With PET-MAD-S 1.6+D3(BJ) (machine-learned potential), we obtain for La4SiGeBr4 in P2/m a cell volume of 323.4 Å³ and a number of formula units Z of 1.

Calculations on NdTaO4 in P2/c with r2SCAN yield a cell volume (Z = 2) of 159.0 Å³.

Calculations on BeCdSSe in P3m1, trigonal with r2SCAN yield a cell volume of 253.8 Å³ and a number of formula units Z of 3.

With PBEsol, we obtain for CdSiP2 in I-42d, tetragonal a cell volume of 335.2 Å³ and a number of formula units Z of 4.

With PET-OMat-S (machine-learned potential), we obtain for Sc6Al2O in Fm-3m a cell volume (Z = 4) of 692.8 Å³.

Calculations on Pd6B in C2/c with r2SCAN yield a cell volume (28 atoms) of 392.3 Å³ and a volume per atom of 14.01 Å³.

With HSE06+D3, we obtain for titanium tin platinum sulfide (TiSnPtS6) in R3, rhombohedral a cell volume (hexagonal axes) of 568.2 Å³ and a number of atoms in the cell of 27.

With LDA, we obtain for AlBNSb in P-6m2, hexagonal a cell volume of 65.44 Å³ and a number of formula units Z of 1.

With HSE06, we obtain for intermetallic AuZn4 in I4/mmm, tetragonal a cell volume of 155.6 Å³ and a number of atoms in the cell of 10.

With PET-OMat-S (machine-learned potential), we obtain for barium lanthanum iron oxide (BaLaFe2O6) in P4/mmm, tetragonal a cell volume (10 atoms) of 125.7 Å³.

With GFN1-xTB (tight binding), we obtain for Ga3AlP4 in P3m1 a cell volume of 177.8 Å³ and a number of atoms in the cell of 8.

With r2SCAN, we obtain for Ti3GeCN in P-3m1, trigonal a cell volume (12 atoms) of 143.2 Å³ and a volume per atom of 11.93 Å³.

With r2SCAN, we obtain for LiMgZnGa in F-43m a cell volume (Z = 4) of 251.4 Å³.

Calculations on europium niobium oxide (EuNb8O14) in Pbam, orthorhombic with r2SCAN yield a cell volume of 564.4 Å³ and a number of atoms in the cell of 46.

With MEAM (force field), we obtain for L12 NiPt3 in Pm-3m, cubic a cell volume of 56.32 Å³, a number of formula units Z of 1 and a volume per atom of 14.08 Å³.

With SCAN, we obtain for Heusler Fe2TiSi a cell volume (Z = 4) of 178.5 Å³.

Calculations on BaSrIr2Rh4In8 in P2/m with PET-OMat-S (machine-learned potential) yield a cell volume (16 atoms) of 361.0 Å³ and a volume per atom of 22.56 Å³.

With PBEsol, we obtain for intermetallic TaWPd6 in Cmmm, orthorhombic a cell volume (Z = 2) of 235.6 Å³.

Calculations on Cu2SnS3 in Imm2 with MACE-MPA-0 (machine-learned potential) yield a cell volume of 244.4 Å³ and a number of formula units Z of 2.

With MACE-MPA-0 (machine-learned potential), we obtain for CrFe2CoNi8 in P4/mmm a cell volume (Z = 1) of 133.9 Å³.

Calculations on rubidium copper mercury chloride (Rb2CuHgCl6) in C2/c, monoclinic with r2SCAN+rVV10 yield a cell volume of 1102 Å³ and a number of atoms in the cell of 40.

Calculations on yttrium bismuth copper sulfide (YBiCu2S4) in P3m1, trigonal with r2SCAN yield a cell volume (8 atoms) of 167.4 Å³ and a volume per atom of 20.93 Å³.

Calculations on CuMnSe2 in P3m1 with PBE yield a cell volume (Z = 1) of 90.54 Å³ and a volume per atom of 22.63 Å³.

With PET-OMAD-S (machine-learned potential), we obtain for Ga2PSb in P3m1 a cell volume of 96.27 Å³ and a number of formula units Z of 1.

Calculations on indium titanium fluoride (InTiF4) in P-43m, cubic with LDA yield a cell volume (6 atoms) of 123.1 Å³.

Calculations on In3As2Sb in I-4m2, tetragonal with PBEsol yield a cell volume of 363.6 Å³ and a number of formula units Z of 2.

With r2SCAN, we obtain for 2H-Ag a cell volume of 34.59 Å³ and a number of atoms in the cell of 2.

Calculations on palladium gold tin antimonide (PdAu2Sn2Sb2) in C2/m, monoclinic with PBEsol yield a cell volume (14 atoms) of 318.6 Å³ and a volume per atom of 22.76 Å³.

With r2SCAN+rVV10, we obtain for lead titanium bromide (PbTiBr6) in R-3, rhombohedral a cell volume (hexagonal axes, Z = 3) of 765.6 Å³ and a volume per atom of 31.90 Å³.

Calculations on nickel copper silicide (NiCuSi) in P63/mmc, hexagonal with r2SCAN yield a cell volume (6 atoms) of 67.14 Å³ and a volume per atom of 11.19 Å³.

With r2SCAN-L, we obtain for LiTeF6 in Fm-3m a cell volume of 494.6 Å³ and a number of formula units Z of 4.

With PBEsol, we obtain for AuLi3 in P4/mmm a cell volume of 76.80 Å³ and a number of formula units Z of 1.